First-principles data

Formula  Symmetry  Case  Functional  Result
ordered InAs0.5P0.5  I-42d  As antisite on the In site  r2SCAN+rVV10 with HSE06 band edges  zero phonon line (electron capture at charge +2) 0.58 eV; relaxation energy (electron capture at charge +2) 0.21 eV; mean phonon energy (electron capture at charge +2) 28 meV; lower bound on the Huang Rhys factor (electron capture at charge +2) 7.6; classical barrier to nonradiative capture (electron capture at charge +2) 0.15 eV; emission peak if radiative (electron capture at charge +2) 0.36 eV
chalcopyrite copper indium sulfide  I-42d  interstitial S  r2SCAN with HSE06 band edges  zero phonon line (electron capture at charge +1) 0.86 eV; relaxation energy (electron capture at charge +1) 0.46 eV; emission peak if radiative (electron capture at charge +1) 0.40 eV; emission width at 300 K (electron capture at charge +1) 0.37 eV